Calculated properties

* Zr2Ir2SiGe (Pmn21): rev-vdW-DF2 cell volume 197.9 Å³, number of formula units Z 2
* BiInO2 (P63/mmc, #194): r2SCAN meta-GGA cell volume (8 atoms) 134.4 Å³
* Pt3NiNb2 (C2, #5): r2SCAN meta-GGA cell volume 182.0 Å³, number of atoms in the cell 12, volume per atom 15.17 Å³
* Sr2BrClI2 (Cm, #8): BEEF-vdW cell volume 534.0 Å³, number of atoms in the cell 12
* BaPbF6 (R-3m): r2SCAN meta-GGA cell volume (hexagonal axes, Z = 3) 380.5 Å³
* Rb2TlPaI8 (P-1): r²SCAN+rVV10 cell volume (Z = 1) 544.6 Å³, volume per atom 45.38 Å³
* ordered Cd0.5Zn0.5S (P3m1, #156): DFT (PBEsol) cell volume 87.30 Å³, number of atoms in the cell 4, volume per atom 21.82 Å³
* LiCu5Si2 (Pmm2): r2SCAN meta-GGA cell volume (8 atoms) 93.52 Å³, volume per atom 11.69 Å³
* SnWO5 (I4mm): CHGNet 0.3.0 (machine-learned potential) cell volume (14 atoms) 266.7 Å³
* Ta3Te4 (P63/m, #176): vdW-DF3-opt2 cell volume 359.4 Å³, number of atoms in the cell 14, volume per atom 25.67 Å³
* SiC (I-4m2, #119): GFN1-xTB (tight binding) cell volume 230.8 Å³, number of atoms in the cell 20
* AlPtCoTi (Pmmm, #47): DFT (PBE) cell volume (Z = 1) 56.50 Å³